dysprosium silver telluride (DyAgTe2) (space group P-421m) was studied in DFT-HSE06, where its Seebeck coefficient at zero doping and 900 K with 1/τ(E) ∝ DOS(E) equals 471 uV/K. Within r²SCAN with spin–orbit coupling, SnGa4Sb2Te (space group I-42m) (remark: The undoped crystal's own electrons and holes change the coefficient by 10 μV/K or more up to 10¹⁸ per cm³ at 600 K and up to 10¹⁹ at 900 K, and the second set's often at heavier doping and lower temperature too. Those values, of which some even have their sign reversed, hang on the gap, and on giving electrons and holes the same relaxation time. r2SCAN usually makes a gap too narrow. HSE06 gives these bands a gap of 0.63 eV) is found to have a Seebeck coefficient at zero doping and 300 K with 1/τ(E) ∝ DOS(E) of -398 uV/K, a Seebeck coefficient at zero doping and 600 K with 1/τ(E) ∝ DOS(E) of -199 uV/K and a Seebeck coefficient at zero doping and 900 K with 1/τ(E) ∝ DOS(E) of -146 uV/K. AuLaBaTeSe2 (space group Cmcm) was studied in HSE06 with spin–orbit coupling, where its Seebeck coefficient at zero doping and 900 K with 1/τ(E) ∝ DOS(E) equals 175 uV/K. BaCdPF (space group P4/nmm) was studied in HSE06 with spin–orbit coupling, where its Seebeck coefficient at zero doping and 900 K with 1/τ(E) ∝ DOS(E) equals -956 uV/K. Within r²SCAN with spin–orbit coupling, rock-salt holmium bismuthide (remark: The undoped crystal's own electrons and holes change the coefficient by 10 μV/K or more up to 10²¹ per cm³ at 300 K, up to 10²¹ at 600 K and up to 10²¹ at 900 K, and the second set's often at heavier doping and lower temperature too. Those values, of which some even have their sign reversed, hang on the overlap, and on giving electrons and holes the same relaxation time. r2SCAN can close a real gap. In the DFT code and without spin-orbit coupling, HSE06 gives these bands no gap) is found to have a Seebeck coefficient at zero doping and 300 K with 1/τ(E) ∝ DOS(E) of 1 uV/K, a Seebeck coefficient at zero doping and 600 K with 1/τ(E) ∝ DOS(E) of 1 uV/K and a Seebeck coefficient at zero doping and 900 K with 1/τ(E) ∝ DOS(E) of 2 uV/K. Within r²SCAN with spin–orbit coupling, lanthanum bismuth oxide (La3BiO3) (space group C2/m) (remark: The undoped crystal's own electrons and holes change the coefficient by 10 μV/K or more up to 10¹⁸ per cm³ at 600 K and up to 10¹⁹ at 900 K, and the second set's often at heavier doping and lower temperature too. Those values hang on the gap, and on giving electrons and holes the same relaxation time. r2SCAN usually makes a gap too narrow. HSE06 gives these bands a gap of 0.89 eV) is found to have a Seebeck coefficient at zero doping and 600 K with 1/τ(E) ∝ DOS(E) of 583 uV/K and a Seebeck coefficient at zero doping and 900 K with 1/τ(E) ∝ DOS(E) of 436 uV/K.